Compound & Symmetry & System & Functional & Remark & Result \\
\hline
SrFeP2O7 & P21/c & - & PBEsol, on the structure from r2SCAN+U & - & electronic part of the relative permittivity from the PBEsol functional 3.34 \\
RbHgSbSe3 & #14 & - & r2SCAN+rVV10 shifted to the HSE06 gap & - & zero-frequency electronic refractive index 2.67; ion-clamped dielectric constant 7.14; n(589 nm) 3.04; zero-frequency electronic birefringence Δn(0) 0.302; Δn at 589 nm 0.451; direct optical absorption onset E_onset at 1 μm⁻¹ 2.32 eV \\
Ca2La4Sn2CN & I4/mmm & - & PBEsol & - & aggregate shear-wave velocity VS 2.842 km s⁻¹; elastic-constant Debye temperature TD 317.5 K \\
MgMnV2O6 & Cm & - & r2SCAN+U & - & principal EFG component Vzz at the Mg site 1.95 ×10²¹ V/m²; (Vxx − Vyy)/Vzz at the Mg site 0.09; size of the Mg NMR quadrupolar coupling CQ 9.38 MHz; highest Mg NQR frequency 2.81 MHz; principal EFG component Vzz at the Mn site 6.03 ×10²¹ V/m²; (Vxx − Vyy)/Vzz at the Mn site 0.32 \\
Fe7Al & #225 & - & r2SCAN+DMFT at 600 K with a fixed double counting, paramagnetic & - & PM-state E_gap (DMFT) 0.0 eV; largest DMFT instantaneous on-site magnetic moment (z component) 2.19 Bohr magnetons; largest screened local moment along one axis from paramagnetic DMFT 1.40 Bohr magnetons \\
Zr5Bi3 & #193 & - & r2SCAN & - & TMF 115 K; Curie–Weiss temperature 115 K; total magnon bandwidth W_mag 182 meV \\
HgMg3TeSe3 & #38 & - & r2SCAN+SOC & doubtful: it includes the strain energy of another functional's geometry & heat of formation -1.08 eV atom⁻¹ \\
NiSi2 on Si(111), with segregated Al & - & - & r2SCAN & - & areal energy density of the interface 0.09 J m-2 \\
Ba2Cu2O3 & #12 & (111) surface, terminated by O over Cu & r2SCAN & - & energy of filled surface states above the top of the valence band 0.27 eV; tensile surface stress τ averaged over in-plane directions 0.5 N/m \\
bradleyite (Na3Mg(CO3)(PO4)) & - & - & r2SCAN+U & - & bulk modulus K 69 GPa \\
LaNi6Sn6 & #71 & - & r2SCAN & - & cell volume per atom 17.1 Å3/atom \\
PbAs2O4 & P21/c & - & r2SCAN & - & αe 2.78; binding energy of the electron polaron 126 meV; m*_pol (electron) 1.6 m_e; hole polaron coupling constant (Froehlich alpha) 3.49; hole polaron stabilization energy 172 meV; average ħω_LO 45 meV \\
Ni3Si on GaSb(110) & - & - & r2SCAN with HSE06 band edges & this method failed its lab check & ΦBn 0.23 eV; ΦBp 0.31 eV \\
Sc3CoIn & #194 & (10-10) surface, slab thickness = 17.7 Å & PET-OMat-S (machine-learned potential) & - & γ_surf 0.80 J m-2 \\
chrome carbide (Cr3C2) & #63 & (001) biaxial strain, ε = +2% & PET-MAD-S 1.6 (machine-learned potential) & - & E_strain 10.59 meV/atom; mean in-plane stress σ∥ (positive = tensile) 9.430 GPa \\
La7Nb3W4O30 & #2 & - & r2SCAN & - & energy separation ΔE to the next valence band 0.01 eV \\
Al2GeS & I-42d & - & r2SCAN+rVV10 & - & net spin moment 0.00 μB/atom \\
Hf4ZrFe5 & #123 & - & r2SCAN & - & cell volume per atom 15.5 Å3/atom \\
Mo8Al & #12 & - & PBEsol & doubtful: it relaxed to a cell whose proportions differ from the given one's by over 8% & calculated energy gap 0.00 eV \\
tetragonal perovskite strontium stannate & - & p-type conduction & HSE06 with spin–orbit coupling & - & S (900 K, doping 1e+18 cm⁻³) 847 μV K⁻¹; S (900 K, doping 1e+19 cm⁻³) 648 μV K⁻¹; S (900 K, doping 1e+20 cm⁻³) 450 μV K⁻¹; S (900 K, doping 1e+21 cm⁻³) 253 μV K⁻¹ \\
Nb2PtSe2S4 & #12 & - & r2SCAN+rVV10 & - & layer thickness d (between outermost atomic centres) 4.00 Å; basal spacing of the crystal 6.11 Å; shortest interlayer contact 3.47 Å \\
Zn3BeSe4 & #215 & vacant Be site & r2SCAN with HSE06 band edges & - & no. of unpaired electrons for defect charge -1 1; no. of unpaired electrons for defect charge -2 0.00 \\
CePt4In & #216 & - & PBEsol & - & cell volume per atom 18.0 Å3/atom \\
CaAgP & #189 & - & PBEsol & - & maximum zone-centre phonon frequency ω_max of the modelled cell 273.1 cm-1 \\
ZrCuGeAs & #129 & - & r2SCAN & - & ε″ (interband, 3 eV) 16; ε″ (interband, 5 eV) 11 \\
Ba4Mg2PtAuSn4 & #44 & - & PET-OMat-S (machine-learned potential) & - & heat of formation -0.60 eV atom⁻¹ \\
Zr4RhIr & #97 & (110) surface, terminated by a half layer of Zr over Zr & r2SCAN & - & shift of the outer Zr atoms toward the vacuum, relative to the slab midplane -0.35 Å \\
CsLiPuSe3 & #63 & - & r2SCAN+rVV10 & - & net spin moment 0.00 μB/atom \\
Bi2In4S9(100) (P21/m) grown on zinc sulfide (110) (F-43m) & - & - & r2SCAN+rVV10 with HSE06 band edges & - & band offset VBM(Bi2In4S9) − VBM(ZnS) -1.25 eV; band offset CBM(Bi2In4S9) − CBM(ZnS) -2.35 eV \\
Ba2OsHO6 & #8 & neutral vacant O site (site 4 of 5), 30-atom supercell, elemental reference states & MACE-MPA-0 (machine-learned potential) & not the ground state & formation enthalpy 3.04 eV \\
RbLiCdO2 & #12 & (001) biaxial strain, ε = +2% & r2SCAN & without LO-TO splitting & highest phonon wavenumber at q = 0 (without LO–TO splitting) 492 cm-1 \\
Mo2Se3S & #156 & - & r2SCAN with spin–orbit coupling & The undoped crystal's own electrons and holes change the coefficient by 10 μV/K or more up to 10¹⁹ per cm³ at 900 K, and the second set's often at heavier doping and lower temperature too. Those values hang on the gap, and on giving electrons and holes the same relaxation time. r2SCAN usually makes a gap too narrow. HSE06 gives these bands a gap of 1.19 eV & undoped thermopower S at 600 K with relaxation time inversely proportional to the DOS 262 μV K⁻¹; undoped thermopower S at 900 K with relaxation time inversely proportional to the DOS 223 μV K⁻¹ \\